Calculated properties

formula & symmetry & theory & result \\
\hline
orthorhombic ZnSb$_{2}$ & No. 33 & DFT-PBEsol & volume of the conventional unit cell 366.1 Å³; number of atoms in the cell 12 \\
rhombohedral CaSi(BO$_{3}$)$_{2}$ & No. 148 & DFT-r2SCAN & volume of the conventional unit cell (hexagonal axes, 30 atoms) 282.6 Å³ \\
orthorhombic In$_{4}$GaAs$_{5}$ & No. 44 & DFT-PBE & volume of the conventional unit cell 567.1 Å³; number of formula units Z 2 \\
orthorhombic CoAg$_{2}$Al$_{2}$ & No. 44 & PET-OMat-S (machine-learned potential) & volume of the conventional unit cell (Z = 2) 153.1 Å³; volume per atom 15.31 Å³ \\
orthorhombic PtNiGe$_{2}$ & No. 31 & PET-OMat-S (machine-learned potential) & volume of the conventional unit cell (8 atoms) 123.7 Å³ \\
monoclinic K$_{2}$W$_{3}$O$_{9}$(TeO$_{3}$) & No. 14 & DFT-r2SCAN & volume of the conventional unit cell 1089 Å³; number of atoms in the cell 72 \\
trigonal SrCd$_{2}$N$_{2}$ & No. 164 & HSEsol & volume of the conventional unit cell 80.24 Å³; number of formula units Z 1 \\
cubic AgWO$_{3}$ & No. 221 & DFT-PBE & volume of the conventional unit cell 60.12 Å³; number of atoms in the cell 5 \\